According to r²SCAN, A-site-ordered perovskite CaCu3O12Ti4 has a conventional cell volume (40 atoms) of 403.2 Å³ and a volume per atom of 10.08 Å³. At the r2SCAN+rVV10 level, pyrite-type Bi2Pt [Pa-3, no. 205] shows a cell volume V (Z = 4) of 305.4 Å³. According to r2SCAN+rVV10, Cl6Ga2Th [P2_1/c, no. 14] has a unit-cell volume of 525.1 Å³ and a number of formula units Z of 2. At the PBEsol level, Ga2Li3Na3Zn [Cm, no. 8] shows a volume of the conventional unit cell (18 atoms) of 392.7 Å³. According to r2SCAN+rVV10, vacancy-ordered double perovskite Cl6Cs2Sn has a unit-cell volume of 1088 Å³ and a number of formula units Z of 4. According to rigid-ion Morse (force field), O12Sc4Ti2Zr [R-3, no. 148] has a unit cell volume (hexagonal axes, Z = 3) of 650.2 Å³. At the LDA level, B2 AlNi shows a volume of the conventional unit cell of 22.84 Å³ and a number of atoms in the cell of 2. According to r²SCAN, β-Ga2O3 [C2/m, no. 12] has a cell volume of 210.0 Å³, a number of formula units Z of 4 and a volume per atom of 10.50 Å³. At the MEAM (force field) level, FeMn [Cmmm, no. 65] shows a unit cell volume of 145.3 Å³ and a number of atoms in the cell of 12. According to PET-OMat-S (machine-learned potential), Ga3P4Sb [I-42m, no. 121] has a unit cell volume (16 atoms) of 374.2 Å³. According to r²SCAN, As3Ga7P3Sb [Imm2, no. 44] has a cell volume of 627.8 Å³, a number of atoms in the cell of 28 and a volume per atom of 22.42 Å³. At the r²SCAN level, Hf3N2O3 [Cmcm, no. 63] shows a volume of the conventional unit cell of 441.2 Å³ and a number of atoms in the cell of 32.